Computed values

Crystal, Space group, System, Theory, Energy gap of the paramagnetic state in the DFT+DMFT calculation of optical properties [eV], DMFT-calculated reflectivity R at λ = 633 nm [%], Optical absorption coefficient α at λ = 633 nm (DMFT) [per μm], Optical absorption edge of the insulator at α = 5 μm⁻¹ from dynamical mean-field theory [eV], Solar-weighted absorptance of a 200 nm layer from dynamical mean-field theory [%]
nickel dioxide, Pa-3, "double counting: following, bands: r2scan, kelvin: 600, wavelength: 633", r2SCAN+DMFT at 600 K with no U on the anions, 2.9, 12, 0.0, 3.2, 5